Simulation summary

Formula, Symmetry, Theory, Remark, Result
HgTiO₃, R3c, r²SCAN, -, unit cell volume (hexagonal axes) 345.9 Å³; number of atoms in the cell 30
Zn₄Ge₄Te₃Se, P3m1, vdW-DF3-opt2, -, volume of the unit cell 263.5 Å³; number of formula units Z 1
Mn₃Pd₅, Cmmm, revTPSS, -, volume of the conventional unit cell 228.3 Å³; number of formula units Z 2
AgCdGaTeSe2, Cc, GGA-PBEsol, -, cell volume (24 atoms) 657.6 Å³
ScHf₂V₂F₁₅, R3c, r2SCAN+U, -, "unit cell volume (hexagonal axes, 120 atoms) 1904 Å³; volume per atom 15.87 Å³"
Zr₂HfCN₂, P3m1, MACE-MPA-0 (machine-learned potential), -, unit cell volume (Z = 1) 73.67 Å³
HgPb₄S₅, R-3m, r²SCAN, -, "unit-cell volume (hexagonal axes, Z = 3) 762.4 Å³"
Sr2ZnSnO5, Cmc21, r²SCAN, -, volume of the unit cell (36 atoms) 493.9 Å³
Cu2Be7O9, P-4b2, r2SCAN+U, -, unit cell volume 534.2 Å³; number of atoms in the cell 72
Sc₃Cu₄Ge₄, Immm, r²SCAN, -, volume of the unit cell 346.3 Å³; number of atoms in the cell 22; volume per atom 15.74 Å³
V₄CoRu₅, P4/mmm, r²SCAN, -, volume of the unit cell 133.0 Å³; number of atoms in the cell 10; volume per atom 13.30 Å³
Ir₂SbAsSe₂, P2₁, r²SCAN, -, volume of the unit cell 227.9 Å³; number of formula units Z 2
Nb₂Se₉, P-1, r2SCAN+rVV10, -, unit cell volume (Z = 2) 571.1 Å³
HgP₂, P6₃/mmc, optB86b-vdW, -, volume of the conventional unit cell (Z = 2) 136.0 Å³; volume per atom 22.66 Å³
Sn₂Si, P3m1, GGA-PBEsol, -, volume of the conventional unit cell (6 atoms) 176.4 Å³
Li4CoCrO6, C2, r2SCAN+U, -, cell volume V 196.1 Å³; number of atoms in the cell 24
La₂PtH₃O₂, C2/m, r²SCAN, -, cell volume 442.6 Å³; number of formula units Z 4; volume per atom 13.83 Å³
U₂Ir₂In, P4/mbm, r²SCAN, doubtful, unit cell volume (10 atoms) 211.7 Å³; volume per atom 21.17 Å³
zircon-type SmVO₄, -, r²SCAN, -, unit cell volume 337.4 Å³; number of atoms in the cell 24
Mn4NiSb2, I4/mcm, r²SCAN, -, unit cell volume (28 atoms) 506.2 Å³
VO(SO₄), P4/n, GGA-PBE, -, cell volume V (Z = 2) 197.8 Å³; volume per atom 14.13 Å³
HfTi2Si2, P4/mbm, MACE-MPA-0 (machine-learned potential), -, unit cell volume (10 atoms) 161.0 Å³
Fe6Al2SnSi3, P3m1, GGA-PBEsol, -, volume of the conventional unit cell 166.0 Å³; number of formula units Z 1; volume per atom 13.84 Å³
RbNa₂Np₃S₈, Cm, r2SCAN+rVV10, -, cell volume (Z = 2) 796.9 Å³; volume per atom 28.46 Å³